First-principles data

intermetallic Pd2Pt3Zn4 (space group P-3m1) by DFT (r2SCAN) -> elastic shear modulus 50.5 GPa, Young's modulus of elasticity 139 GPa, ν 0.37, ρ 13.7 g/cc, hydrostatic bulk modulus 183 GPa, universal anisotropy factor AU 3.0
NaCl-type ScAs by DFT (r2SCAN) -> elastic shear modulus 61.3 GPa, Young's modulus of elasticity 151 GPa
intermetallic MnFe4Ga (space group P-1) by DFT (r2SCAN) -> elastic shear modulus 67 GPa, Young's modulus of elasticity 172 GPa
intermetallic Co13Pt3 (space group Amm2) by DFT (r2SCAN) -> elastic shear modulus 94 GPa, Young's modulus of elasticity 248 GPa